{"compound": "Ta2TiN3", "space_group": "P-6, no. 174", "method": "PET-OMat-S (machine-learned potential)", "volume of the unit cell [Å³]": 67.24, "number of atoms in the cell": 6}
{"compound": "InTe", "space_group": "R-3m, no. 166", "method": "rev-vdW-DF2", "unit-cell volume (hexagonal axes) [Å³]": 435.8, "number of formula units Z": 6}
{"compound": "Nb2S2IBr", "space_group": "Imm2, no. 44", "method": "r2SCAN+rVV10", "cell volume [Å³]": 572.6, "number of formula units Z": 4}
{"compound": "ThP2", "space_group": "I4mm, no. 107", "method": "r2SCAN meta-GGA", "unit cell volume [Å³]": 540.2, "number of formula units Z": 8}
{"compound": "Zr4GaC2P", "space_group": "P-6m2, no. 187", "method": "r2SCAN meta-GGA", "cell volume V (Z = 1) [Å³]": 131.4, "volume per atom [Å³]": 16.42}
{"compound": "Si2C3", "space_group": "Cm, no. 8", "method": "r2SCAN meta-GGA", "unit cell volume (Z = 4) [Å³]": 193.0}
{"compound": "KCaF3", "space_group": "Pm-3m, no. 221", "method": "r2SCAN meta-GGA", "volume of the conventional unit cell [Å³]": 86.72, "number of formula units Z": 1, "volume per atom [Å³]": 17.34}
{"compound": "PdCuSn2", "space_group": "Pnnm, no. 58", "method": "GGA-PBE", "unit-cell volume [Å³]": 164.3, "number of atoms in the cell": 8}
{"compound": "FeCu4S4", "space_group": "I-42m, no. 121", "method": "HISS", "volume of the conventional unit cell (Z = 2) [Å³]": 307.9}
{"compound": "CsMn4As3", "space_group": "P4/mmm, no. 123", "method": "r2SCAN meta-GGA", "cell volume (Z = 1) [Å³]": 190.3, "volume per atom [Å³]": 23.79}
{"compound": "LiBiTe2", "space_group": "R-3m, no. 166", "method": "r2SCAN meta-GGA", "unit cell volume (hexagonal axes, Z = 3) [Å³]": 359.3, "volume per atom [Å³]": 29.94}
{"compound": "B2NP", "space_group": "Pmn21", "method": "PET-OMAD-S (machine-learned potential)", "unit cell volume (8 atoms) [Å³]": 68.18}